First-principles data

| formula | space group | system | method | result |
|---|---|---|---|---|
| Co2As | Amm2 | - | DFT-r2SCAN | elastic shear modulus 71 GPa; E 186 GPa |
| Cu2NiSiO4 | P2/m | +0.8% uniaxial strain along [001] | PBE0 | atomic volume 10.1 Å^3/atom |
| C2H7N3S2 | P-1 | - | DD-r2SCANH | calculated Eg^dir 3.663 eV |
| HgCd2Se3 | Cc | - | r2SCAN+rVV10 and r2SCAN | second-order elastic constant C46 -6.3 GPa |